Simulation summary

According to HSE06 hybrid DFT, Mg2Hg4Se5S (Cm) has a unit cell volume (Z = 2) of 665.7 Å³.

At the r2SCAN+U level, cubic NiInF$_{3}$ (Pm-3m) shows a unit cell volume (Z = 1) of 68.00 Å³ and a volume per atom of 13.60 Å³.

At the GGA-PBEsol level, orthorhombic Au$_{6}$Cu$_{2}$Zn (Fmmm) shows a volume of the unit cell of 553.3 Å³ and a number of formula units Z of 4.

According to r2SCAN+U, orthorhombic Ba2CuO6Te (Cmc21) has a cell volume V of 572.4 Å³ and a number of atoms in the cell of 40.